B20 cobalt monosilicide (P2_13) / GFN1-xTB (tight binding) / unit cell volume (Z = 4) 91.99 Å³